Calculated properties

- cubic NaRa4Bi3O12 in Im-3m: r²SCAN valence-band separation E_v1 − E_v2 0.00 eV
- Ra2BiFeO6 in Fm-3m: HSE06 theoretical minimum vertical gap between the valence and conduction bands 0.89 eV, theoretical E_g (with SOC) 0.92 eV
- tetragonal RaU2O7 in I41/amd: r²SCAN valence-band separation E_v1 − E_v2 0.00 eV
- orthorhombic C4H11Br2N in Pnma: r2SCAN+rVV10 theoretical energy band gap 4.6 eV
- orthorhombic Fe5Ge2 in Ibam: PBEsol magnetic moment per atom 1.3 Bohr magnetons per atom
- tetragonal Nb2Fe in I4/mmm: PBEsol magnetic moment per atom 0.2 Bohr magnetons per atom
- rock-salt TiN in Fm-3m: r²SCAN r2SCAN logarithmically averaged phonon energy ħω_log 33.6 meV, intrinsic London penetration depth calculated with r²SCAN 33 nm, coherence length ξ of the defect-free superconductor calculated with the r2SCAN functional 49 nm, relative width of the superconducting gap distribution on the Fermi surface (r2SCAN functional) 36 %, r2SCAN product λ⟨ω²⟩ of EPC constant and mean square phonon frequency 1271 meV²
- monoclinic InIrSe3 in C2/m: r²SCAN average phonon frequency of the In atoms 117 cm⁻¹, average phonon frequency of the Ir atoms 143 cm⁻¹, average phonon frequency of the Se atoms 172 cm⁻¹
- tetragonal Al2SeS2 in I41md: r²SCAN κ_lat along the a axis at 300 K from the phonon Boltzmann equation in r2SCAN 5.43 W/(m·K), phonon thermal conductivity along b at 300 K from r²SCAN Boltzmann transport calculations 5.43 W/(m·K), c-axis phonon thermal conductivity κ_ph at T = 300 K (Boltzmann transport equation, r²SCAN meta-GGA) 5.52 W/(m·K), Λ_50 at 300 K (phonon BTE, r2SCAN) 168.8 nm, lattice contribution to the thermal conductivity at 300 K (directional average, single isotope per element, r2SCAN + BTE) 5.55 W/(m·K), four-phonon scattering fraction for heat-carrying modes at 300 K from the Boltzmann transport equation with r2SCAN 13.8 %
- Pnma CaSnO3(001) on Imma MgB7(010): r2SCAN+rVV10 work of interfacial separation 3.29 J/m^2, shortest nearest-neighbor distance across the interface 1.45 Å, interface dipole potential -0.256 eV
- orthorhombic LaCrSe3 in Pnma, (001) face, top layer Se, then La, from the bulk band edges: HSE06 surface ionization potential 4.7 eV
- triclinic C12H14N4O3 in P-1: r2SCAN+rVV10 elastic modulus c44 2.7 GPa, elastic modulus c55 5.2 GPa, elastic modulus c66 6.4 GPa, elastic modulus c14 1.4 GPa, elastic modulus c15 -1.4 GPa, elastic modulus c16 1.6 GPa
- Fe4Pd15Te in P4/mmm: r²SCAN absolute value of the spin moment μ_S at the Fe site (SOC included) 3.57 μB, total spin magnetic moment with spin-orbit coupling 17.87 μB per formula unit
- monoclinic ScRuGa2 in P21/m: r²SCAN plasma frequency 3.54 eV, rms electron group velocity at E_F 4.39 ×10⁵ m/s, ρ_0λ product 18.2 ×10⁻¹⁶ Ω m², minimum plasma energy ħω_p 3.19 eV, max. plasma freq. 4.05 eV, ρλ along the most favorable axis 13.1 ×10⁻¹⁶ Ω m²
- cubic PbSe2 in Pa-3: r2SCAN+rVV10 density of states effective mass for electrons 3.8 m_e, conduction-band effective DOS at 300 K 1.8e+20 cm⁻³, energy separation to the next conduction band 0.00 eV, m_h* 0.25 m_e, hole DOS effective mass 0.52 m_e, effective valence band density of states (300 K) 9.4e+18 cm⁻³
- orthorhombic Ra2SrS3 in Immm: PET-MAD-S 1.6 (machine-learned potential) lowest ω_opt(Γ) (< 0 if imaginary) 61.09 cm⁻¹
- orthorhombic MgPdIr2O6 in Cmmm: r²SCAN Curie temperature 166 K, mean-field transition temperature T_MF 213 K, Curie–Weiss temperature 213 K, energy width of the spin-wave spectrum 230 meV
- Zr2PdAuGa2 in P-6m2, 1 + 1 superlattice: r²SCAN Debye temperature derived from elastic moduli 309.9 K
- Y3HfRu4 in P4/mmm: r²SCAN λ_dip (reflectance) 440 nm, reflectance at the dip 36 %
- cubic GaTa4Te8 in F-43m: r2SCAN+rVV10 E_coh 4.75 eV/atom, ΔE_f with SOC -0.410 eV/atom
- monoclinic NaPH2 in C2/c: r2SCAN shifted to the HSE06 gap static refractive index n(0) 1.96, high-frequency dielectric constant 3.85, real refractive index (589 nm) 2.06, long-wavelength refractive-index anisotropy 0.107, Δn at 589 nm 0.168, reciprocal dispersive power 12
- orthorhombic Y3Au2Ga7 in Cmmm: r²SCAN mean Bader effective charge Q_B of Y 1.66 e, mean Bader effective charge Q_B of Au -1.46 e, mean Bader effective charge Q_B of Ga -0.29 e
- Ba6BiP3 in P21/m, holes: r2SCAN with spin–orbit coupling (remark: The undoped crystal's own electrons and holes change the coefficient by 10 μV/K or more up to 10¹⁸ per cm³ at 600 K and up to 10¹⁹ at 900 K, and the second set's often at heavier doping and lower temperature too. Those values hang on the gap, and on giving electrons and holes the same relaxation time. r2SCAN usually makes a gap too narrow. HSE06 gives these bands a gap of 0.78 eV) absolute Seebeck coefficient S(T = 900 K) at doping level N = 1e+18 cm⁻³ 181 μV K⁻¹, absolute Seebeck coefficient S(T = 900 K) at doping level N = 1e+19 cm⁻³ 310 μV K⁻¹, absolute Seebeck coefficient S(T = 900 K) at doping level N = 1e+20 cm⁻³ 217 μV K⁻¹, absolute Seebeck coefficient S(T = 900 K) at doping level N = 1e+21 cm⁻³ 26 μV K⁻¹
- tetragonal CsRb2KS2 in P-4m2, +2.4% [100] uniaxial strain: DSH theoretical energy band gap 4.3 eV